* ZnNiP₄O₁₂ (C2/c): r2SCAN+U vibrational entropy (50 K) 18 J/(mol K), vibrational entropy (100 K) 68 J/(mol K), vibrational entropy (200 K) 182 J/(mol K), vibrational entropy (298 K) 283 J/(mol K), vibrational entropy (600 K) 517 J/(mol K), vibrational entropy (1000 K) 724 J/(mol K)
* ordered BaTe₀.₇₅S₀.₂₅ (Pmmm): r2SCAN+rVV10 vibrational entropy (50 K) 19.0 J/(mol K), vibrational entropy (100 K) 44.6 J/(mol K), vibrational entropy (200 K) 76.4 J/(mol K), vibrational entropy (298 K) 95.8 J/(mol K), vibrational entropy (600 K) 130.2 J/(mol K), vibrational entropy (1000 K) 155.6 J/(mol K)
* Ag6PtF12 (R-3): r²SCAN vibrational entropy (50 K) 104 J/(mol K), vibrational entropy (100 K) 256 J/(mol K), vibrational entropy (200 K) 492 J/(mol K), vibrational entropy (298 K) 657 J/(mol K), vibrational entropy (600 K) 969 J/(mol K), vibrational entropy (1000 K) 1208 J/(mol K)
* Ba2MgGa2As4 (C2/m): r2SCAN+rVV10 vibrational entropy (50 K) 52.2 J/(mol K), vibrational entropy (100 K) 141.3 J/(mol K), vibrational entropy (200 K) 270.9 J/(mol K), vibrational entropy (298 K) 354.6 J/(mol K), vibrational entropy (600 K) 508.5 J/(mol K), vibrational entropy (1000 K) 621.9 J/(mol K)